Calculated properties

| Formula | Space group | Theory | Permittivity at 633 nm (ε1) | Permittivity at 633 nm (ε2) |
|---|---|---|---|---|
| IrAgZn₄ | C2/m | r2SCAN | -7.5 | 13 |
| YSeS | P2₁/c | r2SCAN | 6.9 | 18 |
| La₃Rh₄Al₇ | C2/m | r2SCAN | -6.2 | 22 |
| ZrTiNi4 | F-43m | r2SCAN | -14 | 27 |
| La₇Bi₂SbN₂ | I4/mmm | r2SCAN+rVV10 | 5.1 | 5.8 |
| HfPd₉Sb₂ | P4/mmm | r2SCAN | 4.9 | 31 |
| Sr₃Ni₆Sb₄P₂ | Immm | r2SCAN | -1.6 | 12 |
| CuAu₄Al₂ | R3̄m | r2SCAN | -17 | 9.1 |
| Co₂ZrIn | Fm3̄m | r2SCAN | 12 | 18 |
| La3Pd2In3 | P-62m | r2SCAN | -4.1 | 15 |
| Ca₃Ag₂Au | P4/mmm | r2SCAN | -7.6 | 7.7 |
| Hf₂GaBi₃ | P4̄m2 | r2SCAN | 10 | 18 |
| Sc₂Cu₃Si | P6₃/mmc | r2SCAN | 0.86 | 22 |
| Ca₂Ir₄PtB₄ | Fmmm | r2SCAN | 0.86 | 23 |
| NbO | Pm3̄m | r2SCAN | -1.1 | 21 |
| BaInGa₂Ge | Imm2 | r2SCAN | 1.9 | 28 |
| SrAg₃Ga₃ | R3̄m | r2SCAN | -14 | 24 |
| La₃RuAg₂ | P2/m | r2SCAN | 1.0 | 22 |
| TaCu₅Zn₄ | P4/mmm | r2SCAN | -11 | 5.7 |
| PdPt₂Au₈ | C2/m | r2SCAN | -7.9 | 17 |
| HfZrNi4Ga2 | P-6m2 | r2SCAN | 4.7 | 12 |
| Y₂CrAlC | P4/mmm | r2SCAN | 7.3 | 20 |
| MgCu4Bi | F-43m | r2SCAN | -8.5 | 23 |
| La2PtAu3Ga4 | P-4m2 | r2SCAN | -5.4 | 17 |
| Pd2Au3In2 | C2/m | r2SCAN | -8.2 | 9.0 |
| WNiPt₃ | C2/c | r2SCAN | 6.1 | 38 |
| Zr2V2C3 | C2/m | r2SCAN | 3.0 | 19 |
| NiCoS₄ | P2/m | r2SCAN+rVV10 | 2.6 | 21 |
| YCuSi3 | P2/m | r2SCAN | 4.3 | 25 |
| Sc₃Ru₂RhAl₃ | P6̄2m | r2SCAN | -2.6 | 31 |
| Pt₂AsO₆ | P4₂/mnm | r2SCAN | 0.53 | 7.7 |
| Ba₄Rh₃C₅ | C2/m | r2SCAN | 7.3 | 7.6 |